First-principles data

[r²SCAN+U] Cu3CdTi4O12 [Im-3]: E_f = -2.3 eV atom⁻¹
[PET-OMat-S (machine-learned potential)] Au1 H5 Na2 [I4mm, no. 107]: E_f = -0.1 eV atom⁻¹
[DFT (LDA)] Al1 Cd2 N4 P1 [Pmn21, no. 31] (remark: doubtful: it includes the strain energy of another functional's geometry): E_f = -0.7 eV atom⁻¹
[r²SCAN+U+rVV10] Mn2 O6 Si1 Sn1 [I212121, no. 24]: E_f = -2.3 eV atom⁻¹
[DFT (PBEsol)] Mn6 Mo1 Si3 W2 [C2/m, no. 12]: E_f = -0.3 eV atom⁻¹
[DFT (r2SCAN)] Rh1 W1 Zn1 [P4/nmm, no. 129]: E_f = -0.2 eV atom⁻¹
[DFT (r2SCAN)] In1 Li1 P2 S1 Sn1 [Pca21, no. 29]: E_f = -0.6 eV atom⁻¹
[DFT (r2SCAN)] Au1 Ca4 Pd1 [P4/mmm, no. 123]: E_f = -0.5 eV atom⁻¹
[DFT (r2SCAN)] Ru1 Y3 Zn8 [R3m, no. 160]: E_f = -0.3 eV atom⁻¹
[DFT (r2SCAN)] As1 Br1 Li6 O5 [F-43m, no. 216]: E_f = -2.0 eV atom⁻¹
[DFT (r2SCAN)] SrIr4B4 [P42/n]: E_f = -0.5 eV atom⁻¹
[r²SCAN+rVV10] As3 C1 Te3 Y8 [R-3m, no. 166]: E_f = -1.4 eV atom⁻¹
[r²SCAN+rVV10] Bi1 Sb11 [Cm, no. 8]: E_f = 0.0 eV atom⁻¹
[DFT (r2SCAN)] VNi9In2 [P4/mmm]: E_f = -0.1 eV atom⁻¹
[r²SCAN+rVV10] At4 Ba4 Sn1 [C2/m, no. 12]: E_f = -1.5 eV atom⁻¹
[DFT (r2SCAN)] Cd2 Mg1 Te3 [Cc, no. 9]: E_f = -0.7 eV atom⁻¹
[hybrid DFT (HSE06)] Fe1 Ni2 O6 Sb1 [R3, no. 146]: E_f = -1.5 eV atom⁻¹
[DFT (r2SCAN)] Al5 Ni3 [Cmmm, no. 65] (remark: doubtful: it includes the strain energy of another functional's geometry): E_f = -0.5 eV atom⁻¹
[WC] B1 P1 Se4 [I-4, no. 82] (remark: doubtful: it includes the strain energy of another functional's geometry): E_f = -0.1 eV atom⁻¹
[DFT (r2SCAN)] Cr1 Li1 S4 U1 [Imma, no. 74]: E_f = -1.5 eV atom⁻¹
[r²SCAN+D3] 2-manganese tetraphosphide: E_f = -0.4 eV atom⁻¹
[rev-vdW-DF2] Ag1 H4 N1 S4 W1 [I-4, no. 82]: E_f = -0.4 eV atom⁻¹
[WC] BaLuLiTe3 [P21/m] (remark: doubtful: it includes the strain energy of another functional's geometry): E_f = -1.5 eV atom⁻¹
[DFT (r2SCAN)] Zr2TaNbGe2 [Immm]: E_f = -0.8 eV atom⁻¹
[DFT (r2SCAN)] Ba2Zn4SnSi3 [P-4m2]: E_f = -0.3 eV atom⁻¹
[DFT (r2SCAN)] La4 Y5 [I4/mmm, no. 139]: E_f = 0.0 eV atom⁻¹
[DFT (r2SCAN)] Li3 Na1 O12 Pa4 [Im-3, no. 204]: E_f = -3.3 eV atom⁻¹
[DFT (r2SCAN)] In4 Sn1 Sr5 [P4/mmm, no. 123]: E_f = -0.6 eV atom⁻¹
[DFT (r2SCAN)] O8 Pd1 S2 Tl1 [P-1, no. 2]: E_f = -1.2 eV atom⁻¹
[DFT (r2SCAN)] Ca2 Pt1 Zn2 [Immm, no. 71] (remark: doubtful: it includes the strain energy of another functional's geometry): E_f = -0.6 eV atom⁻¹
[DFT (r2SCAN)] Fe2 Si1 Ta3 [P-3m1, no. 164]: E_f = -0.1 eV atom⁻¹
[SOGGA11] Ge3 Nb2 Si3 Ta1 [C2, no. 5]: E_f = -0.4 eV atom⁻¹